According to r²SCAN, the Hf-H pair (Hf_{Y}–H_{i}) in C-type Y2O3 (remark: at or just beyond a band edge in HSE06) has a (-/2-) thermodynamic transition level above the valence band edge of 5.07 eV.
According to HSE06, a Bi monovacancy in monoclinic Bi2O6S in C2/c, No. 15 has a (2+/+) thermodynamic transition level above the valence band edge of 0.73 eV, a (2+/+) thermodynamic transition level below the conduction band edge of 3.31 eV, a (+/3-) thermodynamic transition level above the valence band edge of 1.12 eV and a (+/3-) thermodynamic transition level below the conduction band edge of 2.91 eV.
At the HSE06 level, a Cr dopant on a Cu site in monoclinic HgCu2SiTe3Se in Cm, No. 8 shows a (+/0) thermodynamic transition level above the valence band edge of 0.36 eV and a (+/0) thermodynamic transition level below the conduction band edge of 0.35 eV.
At the r2SCAN with HSE06 band edges level, Cl at an interstitial site in B-Ta2O5 (remark: further charges may be stable) shows a (+/-) thermodynamic transition level above the valence band edge of 2.72 eV and a (+/-) thermodynamic transition level below the conduction band edge of 1.97 eV.
At the HSE06 level, a Mg dopant on an In site in orthorhombic AlInN2 in Pmc21, No. 26 (remark: further charges may be stable) shows a (0/-) thermodynamic transition level above the valence band edge of 0.44 eV and a (0/-) thermodynamic transition level below the conduction band edge of 2.07 eV.
According to HSE06, Ru on Al's site in alpha-Al2O3 in R-3c (remark: further charges may be stable) has a (-/3-) thermodynamic transition level above the valence band edge of 8.04 eV and a (-/3-) thermodynamic transition level below the conduction band edge of 0.06 eV.
According to PBE0, N on O's site next to interstitial F in InGaZnO4 in P2/m (an ordered alloy) (remark: N_O–F_i can rearrange into a lower defect) has a (-/2-) thermodynamic transition level above the valence band edge of 2.89 eV.
According to DD-RSH-CAM, a N dopant on an O site in orthorhombic Na2KBO3 in Pmmn, No. 59 (Wyckoff 4f, x = 0.54, y = 0.25, z = 0.66) has a (+/0) thermodynamic transition level above the valence band edge of 0.85 eV, a (+/0) thermodynamic transition level below the conduction band edge of 6.73 eV, a (0/-) thermodynamic transition level above the valence band edge of 5.48 eV and a (0/-) thermodynamic transition level below the conduction band edge of 2.09 eV.
At the HSE06 level, an As dopant on a Si site in moganite (SiO2) (8f site at (0.17, 0.25, 0.15)) shows a (+/0) thermodynamic transition level above the valence band edge of 4.35 eV, a (+/0) thermodynamic transition level below the conduction band edge of 3.42 eV, a (0/-) thermodynamic transition level above the valence band edge of 4.50 eV and a (0/-) thermodynamic transition level below the conduction band edge of 3.28 eV.
At the PBE0 level, the Lu-Sc pair (Lu_{Hf}–Sc_{Hf}) in monoclinic HfO2 (remark: the host may rearrange around Lu_Hf–Sc_Hf(+1)) shows a (+/0) thermodynamic transition level above the valence band edge of 0.88 eV.
According to HSE06, the B-vacancy pair (B_{C}–V_{Si}) in 4H-SiC (remark: B_C–v_Si(-1) can rearrange into a lower defect; B_C–v_Si(-2) can rearrange into a lower defect; B_C–v_Si can rearrange into a lower defect) has a (-/2-) thermodynamic transition level above the valence band edge of 2.37 eV and a (-/2-) thermodynamic transition level below the conduction band edge of 0.77 eV.
At the r2SCAN with HSE06 band edges level, S vacancy in Mg5Se4S in Immm (remark: further charges may be stable) shows a (2+/+) thermodynamic transition level above the valence band edge of 1.98 eV, a (2+/+) thermodynamic transition level below the conduction band edge of 0.72 eV, a (+/0) thermodynamic transition level above the valence band edge of 2.23 eV and a (+/0) thermodynamic transition level below the conduction band edge of 0.47 eV.
At the HSE06 level, a native O interstitial in rhombohedral SmOF (remark: further charges may be stable; 4f levels left out) shows a (2+/0) thermodynamic transition level above the valence band edge of 1.00 eV and a (2+/0) thermodynamic transition level below the conduction band edge of 5.24 eV.
According to r2SCAN+rVV10 with HSE06 band edges, H at an interstitial site in chalcopyrite InAgSe2 in I-42d, No. 122 has a (+/0) thermodynamic transition level above the valence band edge of 0.92 eV and a (+/0) thermodynamic transition level below the conduction band edge of 0.01 eV.
At the HSE06 level, Zn vacancy in Zn3BeSe4 in I-42m (site 2a at 0 0 0) shows a (-/2-) thermodynamic transition level above the valence band edge of 0.85 eV and a (-/2-) thermodynamic transition level below the conduction band edge of 2.12 eV.
At the DD-RSH-CAM level, interstitial Li in CsOH·3H2O in P21/c (remark: further charges may be stable) shows a (+/0) thermodynamic transition level above the valence band edge of 8.49 eV and a (+/0) thermodynamic transition level below the conduction band edge of 1.04 eV.
According to DD-RSH-CAM, a native Se interstitial in chalcopyrite AlCuSe2 has a (+/0) thermodynamic transition level above the valence band edge of 0.21 eV, a (+/0) thermodynamic transition level below the conduction band edge of 2.83 eV, a (0/2-) thermodynamic transition level above the valence band edge of 2.50 eV and a (0/2-) thermodynamic transition level below the conduction band edge of 0.54 eV.
At the r2SCAN with HSE06 band edges level, interstitial H in wurtzite GaAs in P63mc shows a (+/-) thermodynamic transition level above the valence band edge of 0.65 eV and a (+/-) thermodynamic transition level below the conduction band edge of 0.70 eV.
At the DD-RSH-CAM level, C vacancy in C15H10Cl2O in P-1 (site 2i at 0.42 0.48 0.32) shows a (+/0) thermodynamic transition level above the valence band edge of 0.73 eV and a (+/0) thermodynamic transition level below the conduction band edge of 3.48 eV.
At the r2SCAN with HSE06 band edges level, a Li dopant on a Mg site in monoclinic Pt3Mg2O8 in C2/m, No. 12 (remark: further charges may be stable) shows a (0/-) thermodynamic transition level above the valence band edge of 0.62 eV and a (0/-) thermodynamic transition level below the conduction band edge of 2.42 eV.
At the HSE06 level, a Zn monovacancy in orthorhombic GaZn2O2N in Cmc21, No. 36 (remark: further charges may be stable) shows a (-/2-) thermodynamic transition level above the valence band edge of 2.37 eV and a (-/2-) thermodynamic transition level below the conduction band edge of 0.27 eV.
At the HSE06 level, the S-Zn pair (S_{Si}–Zn_{Si}) in Si shows a (+/0) thermodynamic transition level above the valence band edge of 0.04 eV and a (+/0) thermodynamic transition level below the conduction band edge of 1.10 eV.
At the r²SCAN level, the Si-vacancy pair (Si_{B}–V_{B}) in cubic BN in F-43m, No. 216 shows a (+/0) thermodynamic transition level above the valence band edge of 0.59 eV, a (0/-) thermodynamic transition level above the valence band edge of 1.64 eV and a (-/2-) thermodynamic transition level above the valence band edge of 2.52 eV.
At the HSE06 level, Cl on F's site in orthorhombic BaF2 in Pnma (site 4c at 0.47 0.25 0.83) shows a (2+/0) thermodynamic transition level above the valence band edge of 1.51 eV and a (2+/0) thermodynamic transition level below the conduction band edge of 7.61 eV.